Within r2SCAN+rVV10, ZrTe$_{5}$ (010) [Cmcm] (2 Te termination above Te) is found to have an outer atoms move out from slab middle (Te) of 0.00 Å.
Within r2SCAN+rVV10, Tm(OH)$_{2}$Cl (10$\bar{1}$) [P2$_{1}$/m] (O termination above H) is found to have an outer atoms move out from slab middle (O) of 0.00 Å.
Within r2SCAN+rVV10, C$_{20}$H$_{12}$Cd$_{3}$N$_{14}$S$_{6}$ (001) [P$\bar{1}$] (S (out of NS) termination above 2 H (out of H$_{2}$N), C, 2 C, N (out of H$_{2}$N), CN, H, N (out of NS) and Cd) is found to have an outer atoms move out from slab middle (S) of -2.58 Å.
alpha-BaZr(PO$_{4}$)$_{2}$ (001) (half a layer of Ba termination above O) was studied in r²SCAN, where its outer atoms move out from slab middle (Ba) equals -0.33 Å.
FeCo$_{3}$Ga$_{2}$ (10$\bar{1}$0) [P$\bar{3}$m1] (FeCo$_{2}$Ga termination above Co$_{2}$Ga$_{2}$) was studied in r²SCAN, where its outer atoms move out from slab middle (Fe) equals -0.11 Å, its outer atoms move out from slab middle (Co) equals -0.12 Å and its outer atoms move out from slab middle (Ga) equals 0.03 Å.
Co$_{2}$Ni$_{7}$ (0001) [P$\bar{3}$1m] (3 Ni termination above Co$_{2}$Ni) was studied in r²SCAN, where its outer atoms move out from slab middle (Ni) equals -0.02 Å.
Within r²SCAN, CaCu$_{2}$P$_{2}$ (101) [I4/mmm] (P termination above Cu) is found to have an outer atoms move out from slab middle (P) of -0.05 Å.
Within r²SCAN, the (010) surface of CaNiIn2 [Cmcm] (ending in Ca over 2 In) is found to have an outer atoms move out from slab middle (Ca) of -0.22 Å.
Ba$_{3}$Ga$_{2}$Sb$_{4}$ (100) [C2/m] (Sb termination above Ga) was studied in r2SCAN+rVV10, where its outer atoms move out from slab middle (Sb) equals 0.11 Å.
The (10-2) surface of K6Ti2O7 [P21/c] (ending in KO over K) was studied in r²SCAN, where its outer atoms move out from slab middle (O) equals -0.03 Å and its outer atoms move out from slab middle (K) equals 0.02 Å.
Within r2SCAN+rVV10, In$_{2}$Se (010) [Pnnm] (half a layer of In termination above Se, In, In, Se, In, In, Se, In, In, Se and 2 In) is found to have an outer atoms move out from slab middle (In) of -0.03 Å.
Within r²SCAN, Ag$_{2}$Cr$_{2}$O$_{7}$ (010) [P$\bar{1}$] (half a layer of O termination above O) is found to have an outer atoms move out from slab middle (O) of -0.05 Å.
The (100) surface of rock-salt YP [Fm-3m] (ending in YP over YP) was studied in r²SCAN, where its outer atoms move out from slab middle (Y) equals -0.10 Å and its outer atoms move out from slab middle (P) equals 0.04 Å.
The (101) surface of SrIn4 [I4/mmm] (ending in half a plane of Sr over In) was studied in r²SCAN, where its outer atoms move out from slab middle (Sr) equals -0.56 Å.
LaIr$_{2}$Ga$_{2}$ (101) [I4/mmm] (Ga termination above Ir) was studied in r²SCAN, where its outer atoms move out from slab middle (Ga) equals 0.33 Å.
The (100) surface of AlSb [F-43m] (ending in half a plane of Al over Sb) was studied in r2SCAN+rVV10, where its outer atoms move out from slab middle (Al) equals -1.65 Å.
The (10-14) surface of ZnSnF6 [R-3] (ending in half a plane of F over half a plane of F and ZnSnF2) was studied in r²SCAN, where its outer atoms move out from slab middle (F) equals 0.05 Å.
Within r²SCAN, the (10-10) surface of NdAuIn [P-62m] (ending in half a plane of NdAuIn over In) is found to have an outer atoms move out from slab middle (Nd) of -0.24 Å, an outer atoms move out from slab middle (In) of 0.26 Å and an outer atoms move out from slab middle (Au) of -0.29 Å.
Bi$_{2}$GeS$_{4}$ (0001) [R$\bar{3}$m] (S termination above Bi) was studied in r2SCAN+rVV10, where its outer atoms move out from slab middle (S) equals 0.00 Å.
Within r²SCAN, the (111) surface of PrRh3B [Pm-3m] (ending in half a plane of B over PrRh3) is found to have an outer atoms move out from slab middle (B) of -0.27 Å.
C1b MnRhSb (100) (half a layer of Rh termination above MnSb) was studied in r²SCAN, where its outer atoms move out from slab middle (Rh) equals -0.20 Å.
Ru$_{2}$AlSn (110) [Fm$\bar{3}$m] (Ru$_{2}$AlSn termination above Ru$_{2}$AlSn) was studied in r²SCAN, where its outer atoms move out from slab middle (Al) equals -0.10 Å, its outer atoms move out from slab middle (Sn) equals 0.18 Å and its outer atoms move out from slab middle (Ru) equals -0.07 Å.
SrCrO$_{4}$ (011) [P2$_{1}$/c] (O termination above O and Sr) was studied in r²SCAN, where its outer atoms move out from slab middle (O) equals -0.01 Å.
The (011) surface of Ca2Cu2Ga [Immm] (ending in Ca over Cu) was studied in r²SCAN, where its outer atoms move out from slab middle (Ca) equals 0.07 Å.